DFT-r2SCAN predicts that CuCoO<sub>4</sub> [#65] (remark: another spin order may be lower) has a total spin moment of 3.35 μB/formula unit. r2SCAN+U predicts that CrMgSi<sub>2</sub>O<sub>6</sub> [#61] has a total spin moment of 0.00 μB per formula unit. DFT (LDA) gives Sn<sub>3</sub>Al<sub>5</sub>In<sub>7</sub>Zr<sub>5</sub> [#22] a magnetic moment of 0.00 μB/formula unit. r2SCAN+rVV10 predicts that GdTe<sub>3</sub> [#63] has a total magnetic moment of 0.00 μB per formula unit. DFT-r2SCAN predicts that RuFeTiHf [#99] has a magnetic moment of 0.00 μB/formula unit. r2SCAN+rVV10 gives Y<sub>4</sub>N<sub>2</sub>S<sub>3</sub> [#164] a magnetic moment of 0.00 μB/formula unit. DFT-r2SCAN gives Ca5B4TeO14 [P4/mnc] a net moment of 0.00 μB/formula unit. BEEF-vdW predicts that InPdCoHf [#215] (remark: doubtful; another spin order may be lower) has a total magnetic moment of 0.87 μB per formula unit. DFT-r2SCAN predicts that Co<sub>2</sub>YSi<sub>4</sub> [#166] has a net moment per formula unit of 0.00 μB. DFT-r2SCAN gives ReBa<sub>2</sub>LiN<sub>4</sub> [#11] a magnetic moment per formula unit of 0.00 μB. r2SCAN+U gives Li3Mn2(PO4)3 [Cc] a total magnetic moment of 8.0 μB/formula unit. DFT-r2SCAN predicts that La2SbAsTe [P4/nmm] has a net moment of 0.00 μB per formula unit.